When ordered Hf0.75Ti0.25O2 (space group C2/m) (under biaxial strain of -2.4% in the (001) plane, other dimensions fixed) is calculated with r2SCAN+D3(BJ), the lowest zone-center optical phonon frequency (negative if imaginary) is 70.10 cm⁻¹, the ⟨ε∞⟩ is 4.950 and the polarization-averaged long-wavelength refractive index is 2.225.
When Cd2SnPbPSb3 (space group P1) is calculated with GGA-PBEsol, the lowest zone-center optical phonon frequency (negative if imaginary) is 31.10 cm⁻¹.
We ran GGA-PBEsol on CoGeN2 (space group P63/mmc) and found that its lowest zone-center optical phonon frequency (negative if imaginary) is 67.77 cm⁻¹.
We ran PET-OMat-S (machine-learned potential) on Au5InSb (space group P4/mmm) and found that its lowest zone-center optical phonon frequency (negative if imaginary) is 24.90 cm⁻¹.
When Ba2SeH2 (space group I4/mmm) is calculated with AM05, the lowest zone-center optical phonon frequency (negative if imaginary) is 70.60 cm⁻¹, the ⟨ε∞⟩ is 5.350, the polarization-averaged long-wavelength refractive index is 2.313 and the signed birefringence (nε − nω) is -0.004.
We ran PET-OMAD-S (machine-learned potential) on Hf2V3Pt (space group R-3m) (+1.5% axial strain in the [0001] direction) and found that its lowest zone-center optical phonon frequency (negative if imaginary) is 105.0 cm⁻¹.
We ran GGA-PBEsol on Mg2ZnAs2 (space group P3m1) and found that its lowest zone-center optical phonon frequency (negative if imaginary) is 92.73 cm⁻¹, its average lattice thermal conductivity at 300 K is 1.986 W/(m·K), its lattice thermal conductivity κ⊥ (normal to c) at 300 K is 2.234 W/(m·K) and its average κL at 300 K (isotopically pure) is 2.005 W/(m·K).
We ran PET-OMat-S (machine-learned potential) on V3Mo2 (space group R-3m) (-1.5% axial strain in the [0001] direction) and found that its lowest zone-center optical phonon frequency (negative if imaginary) is 197.9 cm⁻¹.
We ran GGA-PBEsol on LiBaAs (space group P4/nmm) and found that its lowest zone-center optical phonon frequency (negative if imaginary) is 68.56 cm⁻¹.
When NbNiCo4 (space group F-43m) is calculated with MACE-MPA-0 (machine-learned potential), the lowest zone-center optical phonon frequency (negative if imaginary) is 84.88 cm⁻¹.
We ran GFN1-xTB (tight binding) on BN (space group P-6m2) (+0.5% axial strain in the [0001] direction) and found that its lowest zone-center optical phonon frequency (negative if imaginary) is 10.99 cm⁻¹.
We ran PET-OMAD-S (machine-learned potential) on AgGa2Ge (space group P4/mmm) and found that its lowest zone-center optical phonon frequency (negative if imaginary) is 17.84 cm⁻¹.
When HgBe4S5 (space group I-4m2) (-3% strain along [110], no Poisson relaxation) is calculated with GGA-PBEsol, the lowest zone-center optical phonon frequency (negative if imaginary) is 28.48 cm⁻¹, the ⟨ε∞⟩ is 6.310 and the polarization-averaged long-wavelength refractive index is 2.512.
When CsSnH (space group Ama2) (shear strain of +0.75% between the [010] and [100] directions) is calculated with HSE, the lowest zone-center optical phonon frequency (negative if imaginary) is 31.53 cm⁻¹.
When ordered Cd0.5Zn0.5S0.75Se0.25 (space group Pm) (lattice parameters set to Mg2Zn2S3Se values) is calculated with GGA-PBEsol, the lowest zone-center optical phonon frequency (negative if imaginary) is 38.52 cm⁻¹, the ⟨ε∞⟩ is 6.438 and the polarization-averaged long-wavelength refractive index is 2.537.
When BaSr3Zn2 (space group P4mm) is calculated with r²SCAN, the lowest zone-center optical phonon frequency (negative if imaginary) is 29.90 cm⁻¹.
We ran PET-OMat-S+D3(BJ) (machine-learned potential) on Na2CuRhCl6 (space group R3) (remark: doubtful: it relaxed to a cell whose proportions differ from the given one's by over 8%) and found that its lowest zone-center optical phonon frequency (negative if imaginary) is 71.67 cm⁻¹.
We ran PET-MAD-S 1.6 (machine-learned potential) on NiGe (space group P213) (on the lattice of NiSi) and found that its lowest zone-center optical phonon frequency (negative if imaginary) is 121.5 cm⁻¹.
When Nb2VRh (space group P4/mmm) (biaxially strained by +3% in the (001) plane) is calculated with HSE, the lowest zone-center optical phonon frequency (negative if imaginary) is 61.85 cm⁻¹.
We ran GGA-PBEsol on CsCuTe (space group P63/mmc) and found that its lowest zone-center optical phonon frequency (negative if imaginary) is 31.19 cm⁻¹.
When PtF2Br2 (space group Cmmm) is calculated with r2SCAN+D3(BJ), the lowest zone-center optical phonon frequency (negative if imaginary) is 87.06 cm⁻¹.
We ran r²SCAN on RbLiCl2 (space group P4/nmm) and found that its lowest zone-center optical phonon frequency (negative if imaginary) is 40.47 cm⁻¹, its ⟨ε∞⟩ is 2.441, its polarization-averaged long-wavelength refractive index is 1.562 and its signed birefringence (nε − nω) is -0.016.
We ran r²SCAN on CuAl3As2Se2 (space group P-4m2) and found that its lowest zone-center optical phonon frequency (negative if imaginary) is 61.30 cm⁻¹, its ⟨ε∞⟩ is 7.587 and its polarization-averaged long-wavelength refractive index is 2.755.
When LaRuRh (space group Imma) is calculated with r²SCAN, the lowest zone-center optical phonon frequency (negative if imaginary) is 78.26 cm⁻¹.